Computed values

formula	symmetry	theory	result
CsK3Cl4	Pm-3m	DFT (PBEsol)	crystallographic density Dx 2.397 g cm⁻³; mean distance to the closest neighbouring atom 3.238 Å; a-axis lattice constant 6.476 Å; mean nearest-neighbour (NN) distance of potassium for a coordination number of 6 3.238 Å; mean nearest-neighbour (NN) distance of cesium for a coordination number of 6 3.238 Å
NaFeO3	Pm-3m	r²SCAN+U	crystallographic density Dx 4.07 g cm⁻³; total DOS at the Fermi energy 0.29 per eV per atom
FeCoPt2	P4/mmm	DFT (PBE)	crystallographic density Dx 15.21 g cm⁻³; E_compound − E_competing phases -6 meV atom⁻¹; E_coh 5.44 eV per atom; total DOS at the Fermi energy 0.75 per eV per atom
Cu3BeI5	P1	r²SCAN+rVV10	crystallographic density Dx 5.49 g cm⁻³; E_compound − E_competing phases 26 meV atom⁻¹; E_coh 2.94 eV per atom